{"compound": "FeBPO4(OH)2", "space_group": "P3221", "method": "r²SCAN+U", "Curie point temperature [K]": 0.83, "mean-field transition temperature T_MF [K]": 7.4, "Weiss constant θ [K]": 7.4, "energy width of the spin-wave spectrum [meV]": 2.1}
{"compound": "C7H5FeNO5", "space_group": "P21/c, No. 14", "method": "r²SCAN+rVV10", "Curie point temperature [K]": 35, "mean-field transition temperature T_MF [K]": 69, "Weiss constant θ [K]": 69, "energy width of the spin-wave spectrum [meV]": 18, "magnon stiffness [meV Å²]": 29, "exchange stiffness A [pJ/m]": 0.25}
{"compound": "κ-Co3AlC", "method": "r2SCAN meta-GGA", "Curie point temperature [K]": 339, "mean-field transition temperature T_MF [K]": 446, "Weiss constant θ [K]": 446, "energy width of the spin-wave spectrum [meV]": 465}
{"compound": "HfFeSi", "space_group": "Pnma, No. 62", "method": "r2SCAN meta-GGA", "Curie point temperature [K]": 682, "mean-field transition temperature T_MF [K]": 929, "Weiss constant θ [K]": 929, "energy width of the spin-wave spectrum [meV]": 371}
{"compound": "BaScO3", "space_group": "Pm-3m", "method": "r2SCAN meta-GGA", "Curie point temperature [K]": 323, "mean-field transition temperature T_MF [K]": 437, "Weiss constant θ [K]": 437, "energy width of the spin-wave spectrum [meV]": 1140}
{"compound": "Ti3TeSe6", "space_group": "P-3m1, No. 164", "method": "r2SCAN meta-GGA", "Curie point temperature [K]": 58, "mean-field transition temperature T_MF [K]": 83, "Weiss constant θ [K]": 83}
{"compound": "MgIn2VO6", "space_group": "P1, No. 1", "method": "r²SCAN+U", "Curie point temperature [K]": 6.4, "mean-field transition temperature T_MF [K]": 10, "Weiss constant θ [K]": 10, "energy width of the spin-wave spectrum [meV]": 9.4, "magnon stiffness [meV Å²]": 12, "exchange stiffness A [pJ/m]": 0.04}
{"compound": "SrCaNi3", "space_group": "P3m1", "method": "r2SCAN meta-GGA", "Curie point temperature [K]": 100, "mean-field transition temperature T_MF [K]": 143, "Weiss constant θ [K]": 142, "energy width of the spin-wave spectrum [meV]": 316}